Formula & Symmetry & Method & Result \\
\hline
zinc-blende InBi & - & DFT-PBE & unit cell volume (8 atoms) 322.4 Å³ \\
SrMnRhGe2 (strontium manganese rhodium germanide) & I-4m2 & DFT-r2SCAN & cell volume 192.6 Å³; number of formula units Z 2; volume per atom 19.26 Å³ \\